Calculated properties

PET-OMAD-S (machine-learned potential) predicts that cubic Ta2C [Fd-3m] has a unit cell volume of 660.2 Å³ and a number of formula units Z of 16.
r2SCAN meta-GGA gives LuRhGe [P-62m] a unit cell volume of 158.0 Å³ and a number of atoms in the cell of 9.
PET-MAD-S 1.6 (machine-learned potential) predicts that orthorhombic K8NaLi3As4 [Imm2] has a unit cell volume (32 atoms) of 971.0 Å³ and a volume per atom of 30.34 Å³.
HSE06 hybrid DFT predicts that orthorhombic Mg2NbN3 [Cmc21] has a unit cell volume of 312.5 Å³, a number of atoms in the cell of 24 and a volume per atom of 13.02 Å³.
r2SCAN meta-GGA gives monoclinic CrFe3Rh6 [P21/m] a unit cell volume of 269.2 Å³, a number of formula units Z of 2 and a volume per atom of 13.46 Å³.
BEEF-vdW gives tetragonal Cs2PbCl2I2 [I4/mmm] a unit cell volume of 665.6 Å³ and a number of atoms in the cell of 14.
r2SCAN meta-GGA gives monoclinic LuNbO4 [P2/c] a unit cell volume of 141.9 Å³ and a number of atoms in the cell of 12.
SevenNet-0 (machine-learned potential) gives HgMn2Zn2STe4 [P1] a unit cell volume (20 atoms) of 591.6 Å³.
SevenNet-0 (machine-learned potential) gives M'-type YTaO4 a unit cell volume of 152.6 Å³, a number of formula units Z of 2 and a volume per atom of 12.72 Å³.
DFT (PBEsol) predicts that monoclinic BePbSn2Te4 [P2/m] has a unit cell volume of 228.9 Å³ and a number of atoms in the cell of 8.
r2SCAN+rVV10 predicts that InGaAs2 [P3m1] has a unit cell volume (8 atoms) of 202.3 Å³.
r2SCAN+SOC gives tetragonal MgCaTe2 [P4/mmm] a unit cell volume (Z = 1) of 118.6 Å³.
DFT (PBEsol) gives cubic LaZn [Pm-3m] a unit cell volume (2 atoms) of 50.18 Å³ and a volume per atom of 25.09 Å³.
SevenNet-0 (machine-learned potential) predicts that rhombohedral HfTaC2 [R-3m] has a unit cell volume (hexagonal axes) of 284.7 Å³, a number of formula units Z of 6 and a volume per atom of 11.86 Å³.
DFT (PBE) gives monoclinic CrVF5 [C2/c] a unit cell volume of 356.7 Å³, a number of formula units Z of 4 and a volume per atom of 12.74 Å³.
MACE-MPA-0 (machine-learned potential) predicts that trigonal LuAlSi2 [P-3m1] has a unit cell volume of 149.4 Å³ and a number of formula units Z of 2.
MACE-MPA-0+D3(BJ) (machine-learned potential) gives InHS [P-1] (remark: doubtful: it relaxed to a cell whose proportions differ from the given one's by over 8%) a unit cell volume of 145.1 Å³, a number of formula units Z of 2 and a volume per atom of 24.18 Å³.
DFT (PBEsol) predicts that Ge2SnSi5 [R3m] has a unit cell volume (hexagonal axes) of 534.7 Å³, a number of formula units Z of 3 and a volume per atom of 22.28 Å³.
r2SCAN meta-GGA gives AgAu5Sn4Sb4 [P-1] a unit cell volume (Z = 1) of 343.2 Å³.
r2SCAN+rVV10 predicts that hexagonal SrCdSn [P63mc] has a unit cell volume (6 atoms) of 171.9 Å³.
DFT (PBEsol) gives tetragonal HfNiGa [I4mm] a unit cell volume (Z = 2) of 89.52 Å³.
HSE06 hybrid DFT predicts that trigonal Ga3Al2BP6 [P3m1] has a unit cell volume of 227.8 Å³, a number of atoms in the cell of 12 and a volume per atom of 18.98 Å³.
r2SCAN meta-GGA predicts that tetragonal Y2CuZnAs2O2 [P-4m2] has a unit cell volume (8 atoms) of 134.4 Å³.
r2SCAN meta-GGA gives rhombohedral B3GaAlSb5 [R3m] a unit cell volume (hexagonal axes) of 669.7 Å³ and a number of atoms in the cell of 30.
rVV10 gives rock-salt LiCl [Fm-3m] a unit cell volume (Z = 4) of 133.4 Å³.
MACE-MPA-0 (machine-learned potential) gives tetragonal Ti4FeAl5 [P4/mmm] a unit cell volume of 152.8 Å³ and a number of formula units Z of 1.
DFT (PBEsol) gives K2SrCd2Te4 [C2/m] a unit cell volume of 633.8 Å³, a number of atoms in the cell of 18 and a volume per atom of 35.21 Å³.
DFT-LDA predicts that hexagonal SrSb [P-62m] has a unit cell volume (Z = 6) of 414.5 Å³.
HSE06 hybrid DFT gives monoclinic ordered Mo0.5W2.5Ta [Pm] a unit cell volume (8 atoms) of 129.5 Å³.
r2SCAN meta-GGA predicts that Na7Ni3Al10O24 [Amm2] has a unit cell volume (88 atoms) of 873.0 Å³.
EAM (force field) gives orthorhombic Co2Pd2Ni3 [Imm2] a unit cell volume of 171.9 Å³ and a number of formula units Z of 2.
DFT (PBE) gives rutile (TiO2) a unit cell volume (6 atoms) of 64.15 Å³.